Task: estimate the optB88-vdW result for HfZrCN [I41md].
Answer: conventional cell volume 197.7 Å³ and number of atoms in the cell 16

Task: estimate the MACE-MPA-0 (machine-learned potential) result for LaAgAu3In [R3m].
Answer: conventional cell volume (hexagonal axes) 389.3 Å³ and number of formula units Z 3

Task: estimate the DFT-r2SCAN result for FePd4Cu [Cmmm].
Answer: conventional cell volume (12 atoms) 168.0 Å³

Q: What does PET-OMat-S (machine-learned potential) give for TiCo3Al2 [P4/mmm]?
A: The conventional cell volume is 73.13 Å³ and the number of formula units Z is 1.

Q: What does MACE-MPA-0 (machine-learned potential) give for Hf7NbIn4 [Cm]?
A: The conventional cell volume is 515.8 Å³ and the number of atoms in the cell is 24.

Task: estimate the DFT-PBEsol result for Ba2TiPtO6 [Fm-3m].
Answer: conventional cell volume 506.2 Å³ and number of atoms in the cell 40

Q: What does DFT-r2SCAN give for germanium-III?
A: The conventional cell volume (12 atoms) is 250.8 Å³.

Q: What does DFT-PBEsol give for HfSiC2 [P63mc]?
A: The conventional cell volume (Z = 2) is 103.8 Å³.

Q: What does DFT-r2SCAN give for EuLuSb [I4/mmm]?
A: The conventional cell volume (Z = 4) is 362.8 Å³.

Task: estimate the PW91 result for TaW [Cmmm].
Answer: conventional cell volume (Z = 2) 68.13 Å³

Task: estimate the DFT-r2SCAN result for Pd2ClF3 [Pmn21].
Answer: conventional cell volume (Z = 2) 185.8 Å³

Task: estimate the DFT-PBEsol result for Ag2MnPbTe4 [I-42m].
Answer: conventional cell volume 510.2 Å³ and number of atoms in the cell 16

Task: estimate the SevenNet-0 (machine-learned potential) result for Ni8AgAu [P2/m].
Answer: conventional cell volume 124.0 Å³, number of atoms in the cell 10 and volume per atom 12.40 Å³

Task: estimate the DFT-r2SCAN result for Ra2IrO5 [P4/mmm].
Answer: conventional cell volume (8 atoms) 144.6 Å³ and volume per atom 18.08 Å³

Task: estimate the r2SCAN+rVV10 result for TlYTe4 [P4/nbm].
Answer: conventional cell volume (Z = 2) 394.8 Å³

Q: What does DFT-PBEsol give for CoNi4Si10 [C2/m]?
A: The conventional cell volume (30 atoms) is 385.3 Å³.